Calculated properties

Calculations on cesium strontium bismuth oxide (CsSr2BiO5) [Immm, No. 71] with r2SCAN yield a unit cell volume (18 atoms) of 319.6 Å³. With LDA, we obtain for Ge4Si3C [Pm] a unit cell volume of 147.0 Å³ and a number of atoms in the cell of 8. Calculations on the Re-Pt compound RePt9 [P-6m2, No. 187] with PET-OMat-S (machine-learned potential) yield a unit cell volume (10 atoms) of 156.1 Å³ and a volume per atom of 15.61 Å³. With WC, we obtain for Ti4Ni4In2BiSb [I-4, No. 82] a unit cell volume (24 atoms) of 415.8 Å³ and a volume per atom of 17.32 Å³. With r2SCAN, we obtain for lanthanum dysprosium carbide (La3DyC8) [P4/mmm, No. 123] a unit cell volume (12 atoms) of 196.2 Å³. Calculations on CoAsO4 [C2/m, No. 12] with r²SCAN+D3(BJ) yield a unit cell volume of 123.5 Å³ and a number of atoms in the cell of 12. With r2SCAN, we obtain for ThB2C [R-3m, No. 166] a unit cell volume (hexagonal axes) of 446.4 Å³ and a number of atoms in the cell of 36. With r²SCAN+D3(BJ), we obtain for Sn2O3H2 [R-3, No. 148] a unit cell volume (hexagonal axes, 84 atoms) of 1089 Å³. Calculations on the Fe-Ga compound FeGa4 [Im-3m, No. 229] with PBE (remark: doubtful) yield a unit cell volume of 173.0 Å³, a number of atoms in the cell of 10 and a volume per atom of 17.30 Å³. With vdW-DF2, we obtain for cesium gold iodide (Cs2AuI) [R-3m, No. 166] a unit cell volume (hexagonal axes, 12 atoms) of 679.7 Å³. Calculations on silver barium bromide (AgBa2Br5) [C2/c, No. 15] with PBEsol yield a unit cell volume of 1003 Å³, a number of formula units Z of 4 and a volume per atom of 31.35 Å³. With PBEsol, we obtain for francium lutetium sulfide (FrLuS2) [R-3m, No. 166] a unit cell volume (hexagonal axes, Z = 3) of 329.4 Å³.